DFT results

cuprite (Cu₂O), nitrogen-chlorine pair (N_O–Cl_O)
functional: HSE06
remark: Cl_O–N_O can rearrange into a lower defect
(0/+) charge transition level above the VBM: 0.12 eV
(0/+) charge transition level below the CBM: 1.91 eV

PbS₂ (I4/mcm)
functional: HSE06 with spin–orbit coupling
undoped thermopower S at 300 K with relaxation time inversely proportional to the DOS: 320 μV/K
undoped thermopower S at 600 K with relaxation time inversely proportional to the DOS: 186 μV/K
undoped thermopower S at 900 K with relaxation time inversely proportional to the DOS: 139 μV/K

Mg₆Ga₅Al(001) surface (Immm), 19.2 Å slab
functional: r2SCAN+D3(BJ)+SOC
electron work function: 3.74 eV

tetragonal LaOF (P4/nmm), Mg on La's site, in the growth that favours it most
functional: r2SCAN with HSE06 band edges
remark: further charges may be stable
ΔH_f (E_F = E_VBM + E_g/2): 0.73 eV

LaTlS₂ (R3m)
functional: PET-OMAD-S (machine-learned potential)
Voigt–Reuss–Hill shear modulus: 13.28 GPa
Young's modulus (Voigt–Reuss–Hill average): 36.32 GPa
elastic constant C11: 62.75 GPa
elastic constant C12: 40.51 GPa
elastic constant C13: 34.40 GPa
elastic constant C33: 65.36 GPa

Ga2Al4N3As3 (Cm), +2% uniaxial strain along [010]
functional: PET-OMat-S (machine-learned potential)
volume: 16.5 Å3/atom

ThNi2 (P6/mmm)
functional: r2SCAN
electronic DOS at the Fermi energy: 1.08 per eV per atom

W₂IrPt (P4/mmm)
functional: PBEsol
elastic constant C44: 233.7 GPa
direction-averaged Drude plasma frequency: 6.277 eV
intraband plasma frequency ω_p (E ∥ ab): 6.908 eV
direction-averaged resistivity scaling figure of merit (ρ_0λ): 9.815 10⁻¹⁶ Ω m²
product of resistivity and electron mean free path in the ab plane: 8.274 10⁻¹⁶ Ω m²
product of resistivity and electron mean free path along the c direction: 15.64 10⁻¹⁶ Ω m²

α-ThSi2-type LaGe2 (I41/amd), +1.5% uniaxial strain along [001], other dimensions held
functional: PET-MAD-S 1.6 (machine-learned potential)
remark: without LO-TO splitting
maximum zone-center phonon frequency (no LO-TO splitting): 193 cm^-1

CaCu4In (F-43m), +1% biaxial strain in the (110) plane
functional: WC
DOS within ~0.2 eV of E_F: 0.458 states/eV per atom

Zn₂FeTeO₆ (P1)
functional: r2SCAN+U
bulk/shear modulus ratio: 3.09
longitudinal sound velocity v_L: 6.20 km/s
v_t: 2.95 km/s
Debye sound velocity v_D: 3.32 km/s
θ_Debye: 445 K
lower limit of lattice thermal conductivity: 1.4 W/(m·K)

Cr₂PdC (R3m)
functional: r2SCAN
remark: metallic, and in good metals electrons carry most of the heat
bulk/shear modulus ratio: 2.54
longitudinal sound velocity v_L: 5.54 km/s
v_t: 2.82 km/s
Debye sound velocity v_D: 3.16 km/s
θ_Debye: 410 K
lower limit of lattice thermal conductivity: 1.2 W/(m·K)

Sr₄(CN₂)N₂(001) surface (Pnma)
functional: r2SCAN+rVV10
γ_surf: 0.69 J/m2

BaCo₂GeO₆ (P6₃/m), NM calculation
functional: r2SCAN+U
D_calc: 5.40 g cm⁻³

C₄Se₆ (P2₁/c), 4 GPa
functional: r2SCAN+D3(BJ)
calculated E_gap: 1.04 eV

KFeAs₂O₇ (P1̄)
functional: HSE06
calculated E_gap: 4.16 eV

Cs2TcIBr5 (I4mm)
functional: r2SCAN+rVV10
magnitude of the Tc spin magnetic moment with spin-orbit coupling: 2.21 Bohr magnetons

CaZn₄Se₄Te (Imm2), +3% [100]/[010] shear strain
functional: DD-r2SCANH+SOC
calculated E_gap: 2.24 eV

SrGaAlSe₄ (P4/nbm), conduction electrons
functional: r2SCAN with spin–orbit coupling
thermoelectric power at 300 K and a carrier density of 1e+18 cm⁻³: -361 μV/K
thermoelectric power at 300 K and a carrier density of 1e+19 cm⁻³: -174 μV/K
thermoelectric power at 300 K and a carrier density of 1e+20 cm⁻³: -53 μV/K

Sc₄ZrNi (P4/mmm)
functional: r2SCAN
ε_2^inter(0.5 eV): 67
ε_2^inter(0.75 eV): 51
ε_2^inter(1 eV): 37
ε_2^inter(1.25 eV): 23
ε_2^inter(1.5 eV): 17
ε_2^inter(2 eV): 11

Ca₂Fe₇O₁₁ (C2/m)
functional: HSE06
maximum magnitude of the atomic-sphere moment μ(Fe): 3.93 Bohr magnetons
maximum magnitude of the atomic-sphere moment μ(O): 0.20 Bohr magnetons

Rh₂NiSb (Pmmn)
functional: r2SCAN with spin–orbit coupling
m_orb(Ni) for M ∥ a: 0.051 Bohr magnetons
orbital contribution to the Ni magnetic moment with spins oriented along the c axis: 0.051 Bohr magnetons

BiGaS₃ (P2₁/m)
functional: r2SCAN-L
calculated E_gap: 1.54 eV

Sn₀.₆In₀.₄O₁.₈ glass
functional: r2SCAN+rVV10
remark: a learned potential made the glass
high-frequency dielectric constant ε_∞: 4.36
static permittivity ε_s: 15.3

RbAgRuF₆ (P312)
functional: r2SCAN
valence-band effective DOS at 300 K: 1e+21 per cm³
energy separation to the next valence band of the same spin: 1.06 eV
depth of the opposite-spin valence-band top below the VBM: 0.69 eV

zinc-blende GaP (F-43m), Mg on Ga's site next to Si on Ga's site
functional: HSE06
remark: shallow levels aren't counted
only stable defect charge: 0 e

SrAg₂Ga₃ (Cmcm)
functional: r2SCAN
ε_2^inter(3 eV): 14
ε_2^inter(5 eV): 4.3

Sc₄Pd₂AgIn (R3̄m)
functional: PBEsol+DMFT
largest persistent d-electron local moment in the paramagnet: 0.015 Bohr magnetons
instantaneous d-shell moment (maximum over sites): 0.753 Bohr magnetons
QP mass enhancement: 1.005

ZnHg₅Se₄Te₂ (P3m1)
functional: PBEsol+D3
Voigt–Reuss–Hill shear modulus: 14.06 GPa
Young's modulus (Voigt–Reuss–Hill average): 39.35 GPa
elastic constant C33: 89.45 GPa
elastic constant C44: 11.70 GPa
polycrystalline shear wave velocity: 1.325 km/s
Debye temperature from elastic wave velocities: 146.5 K

NaLaZr₂O₆ (Pmc2₁)
functional: r2SCAN
incompressibility: 141 GPa

Au₇Zn₃ (C2/m)
functional: r2SCAN
(ρλ)_max (worst transport axis): 12.0 ×10⁻¹⁶ Ω m²

Na3InGa2O6 (C2/m)
functional: r2SCAN+rVV10
D_calc: 5.36 g cm⁻³
signed distance to the hull of all other phases (positive above): 22 meV atom⁻¹
crystal binding energy relative to isolated atoms: 4.46 eV/atom